beta-PbO2 (P42/mnm) by r²SCAN+SOC → volume of the conventional unit cell 84.43 Å³, number of formula units Z 2